r2SCAN+U predicts that ZnMnTi2O6 (R32) has a density of 4.97 g/cm³.
DFT-PBEsol gives Cu2 O4 Sc1 Y1 (P-3m1) (remark: doubtful) a hole mass (harmonic mean over directions) of 1.832 m_e.
DFT-r2SCAN predicts that Mg1 Si1 Sr1 (P63/mmc) has a mean Bader basin volume (Sr) of 21.0 Å³, a mean Bader basin volume (Mg) of 9.3 Å³ and a mean Bader basin volume (Si) of 50.1 Å³.
DFT-HSE06 gives Tl3DyAc2Te6 (C2/m) (remark: 4f levels left out) a calculated least direct gap of 2.01 eV, a calculated band gap with spin-orbit coupling of 1.34 eV and a calculated least direct gap with spin-orbit coupling of 1.80 eV.
DFT-r2SCAN gives Pr2Co3Ge5 (Ibam) a nearest neighbours (Co–Ge) of 2.34 Å and a nearest neighbours (Pr–Ge) of 2.94 Å.
Boltzmann equation in the hybrid HSE06 gives As1 N3 Si1 (P21) a share of the lattice thermal conductivity that is tunnelling between modes at 300 K by the Boltzmann equation in HSE06 of 0.11 %, a ratio of the best direction's lattice thermal conductivity to the worst's at 300 K by the Boltzmann equation in HSE06 of 1.24, a lattice thermal conductivity in its worst direction at 300 K by the Boltzmann equation in HSE06 of 57.65 W/(m K), a mean width of the phonons, as a share of their frequency, at 300 K by the Boltzmann equation in HSE06 of 0.45 % and a mean lattice thermal conductivity in HSE06 at 300 K of 65.7 W/(m K).
DFT-r2SCAN predicts that Cu3 O12 Ru4 (Im-3) has a volume of 10.4 Å³ per atom.
DFT-r2SCAN predicts that Ga4 Ta2 Y1 (I4/mmm) has a shear modulus of 79.3 GPa, a Young's modulus of 199 GPa, a Poisson ratio of 0.25, a density of 9.74 g/cm³, a hydrostatic bulk modulus of 134 GPa and a universal anisotropy index of 0.48.
DFT-PBEsol gives C1 La1 Nb1 Si2 V1 (P4/mmm) (at a pressure of 5 GPa) a density of states within about 0.4 eV of the Fermi level of 0.581 states/eV per atom.
DFT-r2SCAN predicts that Ag2 Ge1 Mg1 O4 (I-4) has a shear modulus of 12.3 GPa, a Young's modulus of 35.4 GPa, a Poisson ratio of 0.44, a density of 5.70 g/cm³, a hydrostatic bulk modulus of 102 GPa and a universal anisotropy index of 2.1.
DFT-r2SCAN predicts that Ca2 O3 Sr1 (P-3m1) has a rms displacement along one axis (O, 0 K) of 5.8 pm, a rms displacement along one axis (O, 300 K) of 8.0 pm, a rms displacement along one axis (Ca, 0 K) of 4.5 pm, a rms displacement along one axis (Ca, 300 K) of 7.3 pm, a rms displacement along one axis (Sr, 0 K) of 3.7 pm and a rms displacement along one axis (Sr, 300 K) of 7.1 pm.
r2SCAN+rVV10 gives I-4 InPS4(100) on top of P21 Te2O5(001) a work of separation of 0.694 J/m², a shortest distance across of 2.04 Å and an interface dipole of 0.632 eV.